First-principles data

crystal  space group  method  remark  result
Sr$_2$Pt$_3$Sn$_4$Ge  P$\bar{4}$m2  r²SCAN  -  volume of the unit cell (10 atoms) 237.2 Å³
NbPtS$_2$Se$_2$  P2/m  PBE+D3(BJ)  -  volume of the unit cell 122.3 Å³; number of formula units Z 1
ZnInN  P4/nmm  r²SCAN+rVV10  -  volume of the unit cell 91.58 Å³; number of formula units Z 2
RbKLiAs  P2$_1$/m  rev-vdW-DF2  -  volume of the unit cell 256.0 Å³; number of atoms in the cell 8
GaAuSb  P4/nmm  MACE-MPA-0 (machine-learned potential)  -  volume of the unit cell (6 atoms) 146.0 Å³
1T-vanadium ditelluride  P$\bar{3}$m1  LDA  doubtful  volume of the unit cell 67.96 Å³; number of formula units Z 1; volume per atom 22.65 Å³
Lu$_3$Ru$_2$Al  P4/mmm  PBEsol  -  volume of the unit cell (6 atoms) 113.8 Å³; volume per atom 18.97 Å³
phosphorus pentachloride (PCl$_5$)  P4/nmm  r²SCAN+rVV10  -  volume of the unit cell 320.0 Å³; number of formula units Z 2